Calculated properties

compound  symmetry  method  result  measured
LuOCl  Pmmn, No. 59  HSE06 hybrid DFT  theoretical least direct gap 6.66 eV  -
Sr$_4$Re$_7$O$_{28}$Cl  P2, No. 3  HSE06 hybrid DFT  theoretical least direct gap 4.04 eV  -
Li$_3$NbO$_4$  P2$_1$/m, No. 11  HSE06 hybrid DFT  theoretical least direct gap 6.88 eV  -
CoMnO(PO4)  C2/c  r2SCAN meta-GGA  theoretical least direct gap 1.02 eV  -
Ca$_3$MgSe$_4$  P4/mmm, No. 123  HSE06 hybrid DFT  theoretical least direct gap 2.95 eV  -
K$_4$TiSe$_4$  Pnma, No. 62  HSE06 hybrid DFT  theoretical least direct gap 3.25 eV  -
Rb$_2$Cd(CO$_3$)$_2$  R$\bar{3}$m, No. 166  HSE06 hybrid DFT  theoretical least direct gap 4.67 eV  -
CsBF$_4$  P4/nmm, No. 129  HSE06 hybrid DFT  theoretical least direct gap 9.73 eV; density 3.42 g/cm³; energy above competing phases 24 meV/atom  CsBF4 (barite type, Pnma): density 3.305 g/cm³
Sr$_3$MgPbSn  Pmc2$_1$, No. 26  HSE06 hybrid DFT  theoretical least direct gap 0.20 eV; energy above competing phases 29 meV/atom  -
1T-ZrS$_2$  -  HSE06 hybrid DFT  theoretical least direct gap 2.45 eV  -
Li2SrCaN2  P-4m2  HSE06 hybrid DFT  theoretical least direct gap 2.16 eV  -
Na$_2$HSI  R3m, No. 160  HSE06+D3  theoretical least direct gap 4.80 eV; density 3.15 g/cm³; energy above competing phases -6 meV/atom  -
Ba$_3$Ag$_2$Te$_6$  Imm2, No. 44  HSE06 hybrid DFT  theoretical least direct gap 1.06 eV  -
NbCoGe  F$\bar{4}$3m, No. 216  PBE0  theoretical least direct gap 2.67 eV; density 8.31 g/cm³  -
Rb$_2$HgF$_4$  I4/mmm, No. 139  HSE06 hybrid DFT  theoretical least direct gap 5.22 eV  -
Cs$_2$CaGeBr$_6$  Fm$\bar{3}$m, No. 225  HSE06 hybrid DFT  theoretical least direct gap 4.05 eV  -